DFT results

With DFT-r2SCAN, we obtain for NbRhPt<sub>3</sub> [Cmcm] a worst-axis ρ<sub>0λ</sub> of 18.0 ×10⁻¹⁶ Ω m².

Calculations on Sc<sub>3</sub>ZrIn<sub>4</sub> [Pmma] with DFT-r2SCAN yield a largest sphere-integrated spin magnetisation of 0.64 Bohr magnetons and an E(best non-AM order) − E(best AM order) of -17 meV per magnetic atom.

Calculations on zircon-type GdAsO<sub>4</sub> with DFT-PBEsol yield a frequency of the lowest Γ-point optical mode (negative values denote imaginary frequencies) of 82.60 cm⁻¹.

With DFT-r2SCAN, we obtain for La<sub>5</sub>Ga<sub>3</sub> [I4/mcm] a magnetic moment per atom of 0.05 Bohr magnetons per atom.